Calculated properties

formula  space group  system  theory  result
ordered BaS<sub>0.25</sub>Se<sub>0.75</sub>  Pmmm, no. 47  -  PET-MAD-S 1.6 (machine-learned potential)  G<sub>H</sub> 25.29 GPa; modulus of elasticity (Hill average) 62.82 GPa; Poisson's ratio (Hill) 0.242
Fe<sub>2</sub>NiPd<sub>2</sub>Pt<sub>5</sub>  P1, no. 1  -  PET-OMat-S (machine-learned potential)  G<sub>H</sub> 70.93 GPa; modulus of elasticity (Hill average) 169.0 GPa; maximum zone-centre vibrational frequency of the computational cell 212.9 cm⁻¹; formation energy referenced to the P-1 phases of FePdNi<sub>3</sub> and FePdPt<sub>3</sub> -13.59 meV/atom; Poisson's ratio (Hill) 0.191; polycrystalline longitudinal sound velocity 3.456 km s⁻¹
ordered Mo<sub>0.5</sub>W<sub>1.5</sub>O<sub>3</sub>  R3, no. 146  -  HSE  G<sub>H</sub> 199.1 GPa; modulus of elasticity (Hill average) 495.9 GPa; maximum zone-centre vibrational frequency of the computational cell 754.5 cm⁻¹; formation energy referenced to the R-3c phases of Mo<sub>2</sub>O<sub>3</sub> and W<sub>2</sub>O<sub>3</sub> -9.547 meV/atom; Poisson's ratio (Hill) 0.245; polycrystalline longitudinal sound velocity 7.046 km s⁻¹
BaGa<sub>3</sub>Pd  I4mm, no. 107  -  MACE-MPA-0 (machine-learned potential)  G<sub>H</sub> 23.39 GPa; modulus of elasticity (Hill average) 60.39 GPa; elastic stiffness coefficient c<sub>11</sub> 76.28 GPa; elastic stiffness coefficient c<sub>12</sub> 22.91 GPa; elastic stiffness coefficient c<sub>13</sub> 38.97 GPa; elastic stiffness coefficient c<sub>33</sub> 84.84 GPa
barium aluminum tantalate  Fm-3m, no. 225  -  GGA-PBEsol  G<sub>H</sub> 104.9 GPa; modulus of elasticity (Hill average) 262.6 GPa; elastic stiffness coefficient c<sub>11</sub> 276.8 GPa; elastic stiffness coefficient c<sub>12</sub> 126.0 GPa; elastic stiffness coefficient c<sub>44</sub> 130.8 GPa; maximum zone-centre vibrational frequency of the computational cell 782.1 cm⁻¹
HfTi2PtS8  C2/m  -  SevenNet-0 (machine-learned potential)  G<sub>H</sub> 17.10 GPa; modulus of elasticity (Hill average) 44.38 GPa; Poisson's ratio (Hill) 0.298; polycrystalline longitudinal sound velocity 3.484 km s⁻¹; transverse sound velocity v<sub>t</sub> of the polycrystalline aggregate 1.870 km s⁻¹; Θ<sub>D</sub> (elastic) 227.0 K
Al<sub>5</sub>BP<sub>6</sub>  C2/m, no. 12  -  SevenNet-0 (machine-learned potential)  G<sub>H</sub> 71.82 GPa; modulus of elasticity (Hill average) 172.4 GPa; Poisson's ratio (Hill) 0.200; polycrystalline longitudinal sound velocity 7.999 km s⁻¹; transverse sound velocity v<sub>t</sub> of the polycrystalline aggregate 4.899 km s⁻¹; Θ<sub>D</sub> (elastic) 648.2 K
AlCd<sub>2</sub>KS<sub>4</sub>  I-42m, no. 121  -  GGA-PBEsol  G<sub>H</sub> 11.97 GPa; modulus of elasticity (Hill average) 32.64 GPa; elastic stiffness coefficient c<sub>11</sub> 91.25 GPa; elastic stiffness coefficient c<sub>12</sub> 51.71 GPa; elastic stiffness coefficient c<sub>13</sub> 40.09 GPa
AuC<sub>2</sub>Li  P-6m2, no. 187  -  r²SCAN  G<sub>H</sub> 25.67 GPa; modulus of elasticity (Hill average) 66.76 GPa; elastic stiffness coefficient c<sub>11</sub> 35.65 GPa; elastic stiffness coefficient c<sub>12</sub> 22.18 GPa; elastic stiffness coefficient c<sub>13</sub> 5.47 GPa; elastic stiffness coefficient c<sub>33</sub> 613.9 GPa
ordered In<sub>0.5</sub>Ga<sub>0.5</sub>P  P3m1, no. 156  3 + 3 superlattice  GFN1-xTB (tight binding)  G<sub>H</sub> 31.61 GPa; modulus of elasticity (Hill average) 82.47 GPa; Poisson's ratio (Hill) 0.305; Vickers hardness predicted by an empirical model 4.773 GPa; polycrystalline longitudinal sound velocity 5.155 km s⁻¹; transverse sound velocity v<sub>t</sub> of the polycrystalline aggregate 2.733 km s⁻¹
VRe  Imma  on the lattice of VCr  PET-OMat-S (machine-learned potential)  G<sub>H</sub> 198.3 GPa; modulus of elasticity (Hill average) 522.2 GPa; Poisson's ratio (Hill) 0.317; polycrystalline longitudinal sound velocity 6.819 km s⁻¹; transverse sound velocity v<sub>t</sub> of the polycrystalline aggregate 3.531 km s⁻¹; Θ<sub>D</sub> (elastic) 508.7 K
Ag<sub>5</sub>Ni<sub>2</sub>  C2/m, no. 12  -  PET-OMat-S (machine-learned potential)  G<sub>H</sub> 27.65 GPa; modulus of elasticity (Hill average) 76.38 GPa; Poisson's ratio (Hill) 0.381; polycrystalline longitudinal sound velocity 3.809 km s⁻¹; transverse sound velocity v<sub>t</sub> of the polycrystalline aggregate 1.669 km s⁻¹; Θ<sub>D</sub> (elastic) 224.1 K